Calculated properties

r²SCAN gives Ho2Au2Sn (101) (P4_2/mnm, no. 136) (terminated by Au over Ho) an E_surf of 1.07 J/m2.
PBEsol predicts that neutral Va_{Cu} (site 2 of 2) in La2Cu3Ge (Fmmm, no. 69) (36-atom cell, from the pure elements) has a defect formation enthalpy ΔHf of 0.89 eV.
r2SCAN+U predicts that Ba2Ti6O13 (C2/m, no. 12) has an O a-axis RMS displacement at 298 K of 0.082 Å, an rms displacement of O along the b axis at 298 K of 0.081 Å and an rms thermal displacement of O atoms parallel to c at 298 K of 0.079 Å.
r2SCAN+rVV10 predicts that I41/a CaZnF4(112) on F-43m BeS(110) has an ideal work of separation (W_sep) of 1.18 J/m2, a shortest interatomic distance across the interface of 1.53 Å and an interface dipole of -0.66 eV.
HSE06 predicts that YAu3 (Pmmn, no. 59) has a calculated band gap Eg of 0.00 eV.
r²SCAN predicts that HoNiC2 (Amm2, no. 38) has a stiffness coefficient c44 of 144 GPa, a stiffness coefficient c55 of 97.0 GPa and a stiffness coefficient c66 of 88.8 GPa.
r²SCAN predicts that MgZnSe2 (I-42d, no. 122) (remark: signs depend on the cell's orientation) has a second-order nonlinear coefficient d14 of 9.82 pm/V.
PET-OMAD-S (machine-learned potential) gives stannite Cu2ZnSiTe4 (I-42m, no. 121) (+1.5% uniaxial strain along [110], other dimensions held) a softest optical mode frequency at q = 0 (negative if unstable) of 52.29 cm⁻¹.
r2SCAN with HSE06 band edges predicts that Ta5Si3 on 3C-SiC(001) (remark: this method failed its lab check) has an n-type barrier height of 0.36 eV and a p-type barrier height of 1.87 eV.
r²SCAN predicts that La on Zr's site next to a vacancy of O in ZrSiO4 (I41/amd) has a metastable (+1/0) level relative to the valence band maximum of 2.97 eV and a metastable (0/-1) level relative to the valence band maximum of 2.65 eV.
r²SCAN predicts that LiZr36 (P-6m2) (no spin) has a density of 6.35 g/cm3, a cohesive energy (E_coh) of 5.50 eV atom⁻¹ and a DOS at the Fermi level of 0.768 per eV per atom.
r²SCAN predicts that Au8Zn2Si (Cm, no. 8) has a Drude plasma frequency of 5.23 eV, a root-mean-square Fermi velocity of 9.23 ×10⁵ m/s, a ρ·λ of 17.2 ×10⁻¹⁶ Ω m², a minimum plasma frequency of 4.39 eV, a ħω_p (max) of 5.79 eV and a figure of merit ρλ along the optimal transport axis of 14.2 ×10⁻¹⁶ Ω m².
r²SCAN predicts that In2BAs3O12 (0001) (P6_3/m, no. 176) has an E_vac − E_VBM of 7.27 eV.
HSE06 predicts that LiEuTiO4 (Pbcm, no. 57) has a calculated band gap Eg of 3.07 eV.
r2SCAN+rVV10 gives Rb2Ag2ZrS4 (C222, no. 21) an energy separation ΔE to the next valence band of 0.20 eV.
r²SCAN gives LaRh (P6_3/mmc, no. 194) a 5d orbital population per La atom (occupied states) of 2.1, a centroid of the occupied La 5d PDOS (EF = 0) of -2.29 eV, a 4f orbital population per La atom (occupied states) of 0.2, a centroid of the occupied La 4f PDOS (EF = 0) of -2.06 eV, a 4d orbital population per Rh atom (occupied states) of 8.4 and a centroid of the occupied Rh 4d PDOS (EF = 0) of -2.33 eV.